First-principles data

[r2SCAN] Pd15PtSn4 in P4/mmm: unit cell volume (20 atoms) = 316.0 Å³, volume per atom = 15.80 Å³
[r2SCAN] trigonal O8 Sn3 Ti1 in P3m1: unit cell volume (Z = 1) = 332.1 Å³
[HSE06] A15 Ti3Au: conventional cell volume (Z = 2) = 130.9 Å³
[PBEsol] rhombohedral Ca1 Ga3 H3 Sn3 Sr2 in R3: cell volume V (hexagonal axes) = 745.6 Å³, number of formula units Z = 3, volume per atom = 20.71 Å³
[SevenNet-l3i5 (machine-learned potential)] hexagonal Ba3 Bi2 Na3 P1 in P-6: unit cell volume (9 atoms) = 312.0 Å³
[r2SCAN] monoclinic As4 Mn2 Ti1 V1 in P2/m: cell volume = 138.5 Å³, number of atoms in the cell = 8, volume per atom = 17.31 Å³
[PBEsol] InGa4Sb3As2 in R3m: conventional cell volume (hexagonal axes) = 819.1 Å³, number of atoms in the cell = 30
[PBEsol] tetragonal Bi1 Li1 S2 in P4/mmm: cell volume (Z = 1) = 84.33 Å³, volume per atom = 21.08 Å³
[PBE+U] monoclinic Cr1 O6 Pt1 Sr3 in C2/c: unit cell volume (44 atoms) = 634.0 Å³
[PBEsol] orthorhombic B2 C1 Rh2 U1 in Fmmm: volume of the conventional unit cell (Z = 4) = 284.8 Å³, volume per atom = 11.87 Å³
[r2SCAN] Pt8Pd3Au in C2/m: unit cell volume = 368.3 Å³, number of formula units Z = 2
[PBE] NaMn7O7F in P3m1 (remark: not the ground state): cell volume V (16 atoms) = 225.7 Å³, volume per atom = 14.11 Å³
[r2SCAN] monoclinic In7 O28 V8 W1 in C2: cell volume V = 1165 Å³, number of atoms in the cell = 88
[r²SCAN+D3(BJ)-ATM+SOC] rhombohedral As2 Ga7 Sb5 in R3m: unit cell volume (hexagonal axes) = 1124 Å³, number of formula units Z = 3
[PBEsol] hexagonal Ge1 Ni3 Ta2 in P63/mmc: cell volume V (Z = 2) = 155.8 Å³, volume per atom = 12.98 Å³
[SevenNet-l3i5 (machine-learned potential)] trigonal Fe2 O6 Y1 in P-31m: unit cell volume (Z = 1) = 104.4 Å³, volume per atom = 11.60 Å³